Simulation summary

PET-OMat-S (machine-learned potential) run on Ca3Ga2Ge2 (Immm) finished: volume of the unit cell (Z = 2) = 344.3 Å³, volume per atom = 24.59 Å³